Q: What does r2SCAN+rVV10 give for ZrTa2Se6 (C2/m)?
A: The calculated density is 7.39 g/cm3, the ΔE vs. competing phases is 41 meV/atom, the cohesive energy (E_coh) is 5.43 eV/atom and the DOS at the Fermi level is 0.47 per eV per atom.

Q: What does r2SCAN+rVV10 give for LaTh2Ni (Pnma)?
A: The calculated density is 10.02 g/cm3, the ΔE vs. competing phases is 46 meV/atom, the cohesive energy (E_coh) is 5.62 eV/atom and the DOS at the Fermi level is 1.15 per eV per atom.

Q: What does DFT (r2SCAN) give for Ta7RuZn8O28 (P1)?
A: The calculated density is 7.14 g/cm3, the ΔE vs. competing phases is 9 meV/atom and the cohesive energy (E_coh) is 5.90 eV/atom.

Q: What does DFT (r2SCAN) give for CoCrP (Pnma)?
A: The calculated density is 6.84 g/cm3.